Computed values

Calculations on rock-salt calcium selenide [Fm-3m] (biaxially strained by -1% in the (001) plane) with DFT-PBE yield an E(ε) − E(0) of 2.263 meV per atom and an average in-plane normal stress (+ tensile, − compressive) of -1.244 GPa.

With r2SCAN+rVV10 with independent particles and r2SCAN+rVV10's gap, at long wavelengths, we obtain for hexagonal potassium antimonide a zero-frequency birefringence at the independent-particle level of 0.161 and a zero-frequency IPA refractive index n(0) of 2.59.

Calculations on ordered Mg0.5Zn0.5Al2O4 [F-43m] (at 20 GPa) with rigid-ion Morse (force field) yield a volume of 8.7 Å^3/atom.

With r2SCAN+D4, we obtain for thorium nitride chloride [P4/nmm] a D_calc of 8.07 g/cc and an E_hull (compound itself excluded from the hull) of -323 meV per atom.

Calculations on Ca3In2Si3O12 [Ia-3d] with DFT-r2SCAN yield a D_calc of 4.44 g/cc, an E_hull (compound itself excluded from the hull) of -19 meV per atom and a crystal binding energy relative to isolated atoms of 5.88 eV atom⁻¹.

With DFT-r2SCAN, we obtain for In2Pd2Sr [I4/mmm] a D_calc of 7.31 g/cc, a crystal binding energy relative to isolated atoms of 3.60 eV atom⁻¹ and an electronic DOS g(E_F) of 0.43 per eV per atom.

Calculations on UPtZnO6 [P312] with DFT-HSE06 yield a formation energy of -1.89 eV atom⁻¹.

Calculations on AlRh4Mn2Si [P4/mmm] with DFT-PBE yield a theoretical band gap E_g of 0.00 eV.